First-principles data

compound	space group	theory	average volume per atom [A^3/atom]
HfMnSb	Pnma	DFT-r2SCAN	19.1